Compound, Symmetry, Functional, Result
Ti₄ZrN₅, No. 166, r2SCAN, unit cell volume (hexagonal axes) 299.7 Å³; number of atoms in the cell 30; volume per atom 9.991 Å³
Al₅TaTi₆, No. 65, WC, unit cell volume 388.8 Å³; number of formula units Z 2